Computed values

Task: estimate the PBEsol result for orthorhombic RhIr2Cr in Ama2, orthorhombic.
Answer: volume of the conventional unit cell 211.3 Å³ and number of atoms in the cell 16

Q: What does vdW-DF-cx give for rhombohedral SbLaO3 in R3m, rhombohedral?
A: The volume of the conventional unit cell (hexagonal axes) is 310.2 Å³, the number of formula units Z is 3 and the volume per atom is 20.68 Å³.

Q: What does HSE06+D3 give for InAlI4 in C2/m?
A: The volume of the conventional unit cell is 424.6 Å³ and the number of formula units Z is 2.

Q: What does r2SCAN give for rhombohedral Sn3TiCa4O12 in R3c, rhombohedral?
A: The volume of the conventional unit cell (hexagonal axes, 120 atoms) is 1476 Å³ and the volume per atom is 12.30 Å³.

Task: estimate the r2SCAN result for monoclinic InPtSr4 in C2/c, monoclinic.
Answer: volume of the conventional unit cell 894.0 Å³ and number of atoms in the cell 24

Task: estimate the r2SCAN+rVV10 result for monoclinic MnNH3Se in P21/m, monoclinic.
Answer: volume of the conventional unit cell 176.4 Å³, number of formula units Z 2 and volume per atom 14.70 Å³

Q: What does HSE06 give for tetragonal LiKTe in P4/nmm, tetragonal?
A: The volume of the conventional unit cell is 179.9 Å³ and the number of atoms in the cell is 6.

Task: estimate the PBE result for orthorhombic LiBH4 in Ama2, orthorhombic.
Answer: volume of the conventional unit cell (Z = 4) 207.1 Å³ and volume per atom 8.630 Å³

Q: What does PET-OMat-S+D3(BJ) (machine-learned potential) give for BaCaSe6 in Amm2?
A: The volume of the conventional unit cell is 475.2 Å³ and the number of formula units Z is 2.

Q: What does PET-MAD-S 1.6 (machine-learned potential) give for tetragonal CuPd6As in I4/mmm, tetragonal?
A: The volume of the conventional unit cell is 230.5 Å³ and the number of formula units Z is 2.

Task: estimate the PBE result for hexagonal CuLi2Si in P63/mmc, hexagonal.
Answer: volume of the conventional unit cell (8 atoms) 119.3 Å³ and volume per atom 14.91 Å³

Q: What does r2SCAN give for tetragonal Sn7Au6In2Sr4Ge in I-42m, tetragonal?
A: The volume of the conventional unit cell is 1014 Å³, the number of formula units Z is 2 and the volume per atom is 25.34 Å³.

Task: estimate the PET-OMat-S (machine-learned potential) result for C14 Laves phase Fe2Ti in P63/mmc, hexagonal.
Answer: volume of the conventional unit cell 152.1 Å³, number of atoms in the cell 12 and volume per atom 12.67 Å³

Q: What does HSE06+D3 give for monoclinic BiRbO2 in C2/c, monoclinic?
A: The volume of the conventional unit cell is 319.0 Å³, the number of formula units Z is 4 and the volume per atom is 19.94 Å³.

Q: What does PBE give for rhombohedral Fe3Bi3S8 in R-3m, rhombohedral?
A: The volume of the conventional unit cell (hexagonal axes, 42 atoms) is 970.7 Å³ and the volume per atom is 23.11 Å³.

Q: What does optB88-vdW give for SnHf2C MAX phase?
A: The volume of the conventional unit cell is 140.4 Å³ and the number of formula units Z is 2.